Formula	Space group	Case	Theory	Result
Ti2At3Cl3	P-62m	-	r2SCAN+rVV10	theoretical least direct gap 0.55 eV; theoretical band gap with spin-orbit coupling 0.49 eV
CrS2	R3m	-	r2SCAN+rVV10	volume 17 Å³/atom
Ag2HgSiS4	I-42m	-	r2SCAN+rVV10 with the gap of HSE06, with independent particles	film's extinction coefficient k at 248 nm 1.07; film's refractive index n at 248 nm 2.80
Hf₃Ni₄Ge₄	Immm	-	r²SCAN	shear modulus 96.9 GPa; Young's modulus 245 GPa; Poisson ratio 0.26; density 10.9 g/cm³; hydrostatic bulk modulus 173 GPa; universal anisotropy index 0.10
Sr₅P₄	Cmce	T/K = 600	r2SCAN+rVV10	frequency below which heat is carried (50%) 38 cm-1; frequency below which heat is carried (90%) 119 cm-1
YScIr	P-62m	-	r²SCAN	electrons per atom (filled shells, Y 4d) 2.0; band centre from the Fermi level (filled shells, Y 4d) -2.28 eV; electrons per atom (filled shells, Sc 3d) 1.8; band centre from the Fermi level (filled shells, Sc 3d) -2.06 eV; electrons per atom (filled shells, Ir 5d) 8.2; band centre from the Fermi level (filled shells, Ir 5d) -2.76 eV
Y₂PtZnO₆	R-3	-	GGA-PBEsol	volume 12 Å³/atom
SrAgGa3	I4mm	-	PET-OMat-S (machine-learned potential)	bulk modulus 49 GPa